Calculated properties

| Formula | Symmetry | Theory | Result |
|---|---|---|---|
| TaNb3Ni2 | Fmm2 | DFT-r2SCAN | ρλ figure of merit along the worst transport axis 12.1 ×10⁻¹⁶ Ω m² |
| Cu6CoF12 | P-1 | r2SCAN+U | ρλ figure of merit along the worst transport axis 146 ×10⁻¹⁶ Ω m²; current spin polarisation P -100 % |